CsSmMgSe<sub>3</sub> (Cmcm) by r²SCAN => cell volume (Z = 4) 788.6 Å³, volume per atom 32.86 Å³
LaMnNbO<sub>6</sub> (P312) by r²SCAN => volume of the conventional unit cell (Z = 1) 118.1 Å³